Simulation summary

ScNbMn2Si2 (P-62m, no. 189) | r²SCAN | volume of the unit cell 276.1 Å³ | number of atoms in the cell 18
Lu4SeS3 (Cmmm, no. 65) | PET-OMAD-S (machine-learned potential) | volume of the unit cell 314.3 Å³ | number of formula units Z 2
Sc2Rh4ZnAl (R-3m, no. 166) | GGA-PBEsol | volume of the unit cell (hexagonal axes, Z = 3) 348.8 Å³ | volume per atom 14.53 Å³
NpCl3 (neptunium(III) chloride) (P6_3/m, no. 176) | MS0 | volume of the unit cell 200.6 Å³ | number of formula units Z 2 | volume per atom 25.08 Å³
Ca5Ir3O12 (P-62m, no. 189) | SevenNet-l3i5 (machine-learned potential) | volume of the unit cell 252.1 Å³ | number of atoms in the cell 20 | volume per atom 12.60 Å³
CaNb3O6 (Immm) | r²SCAN | volume of the unit cell 487.6 Å³ | number of atoms in the cell 40
GeSiO4 (P2/c, no. 13) | GGA-PBE | volume of the unit cell 104.3 Å³ | number of atoms in the cell 12
MnNi6Ga (P4/mmm) | SevenNet-0 (machine-learned potential) | volume of the unit cell (Z = 1) 90.10 Å³ | volume per atom 11.26 Å³
TiNbSb (I4/mmm, no. 139) | HSEsol+SOC | volume of the unit cell (Z = 4) 224.9 Å³
Ba8PdGa2 (C2/m, no. 12) | r²SCAN | volume of the unit cell 938.7 Å³ | number of formula units Z 2
Ta2WNbP4 (P3m1, no. 156) | SevenNet-l3i5 (machine-learned potential) | volume of the unit cell (Z = 1) 125.4 Å³
Cs2HgTe (Fm-3m, no. 225) | GGA-PBE | volume of the unit cell (Z = 4) 757.1 Å³
RbBiF6 (P42/mcm) | r²SCAN | volume of the unit cell 308.6 Å³ | number of atoms in the cell 16
Sc3NiCu2 (P4/mmm, no. 123) | GGA-PBEsol | volume of the unit cell (6 atoms) 96.47 Å³ | volume per atom 16.08 Å³
KRa2Ni2F9 (R3m, no. 160) | r²SCAN+U | volume of the unit cell (hexagonal axes, Z = 3) 624.5 Å³
LiTlPuCl5 (C2/c, no. 15) | r²SCAN+U | volume of the unit cell 988.2 Å³ | number of formula units Z 4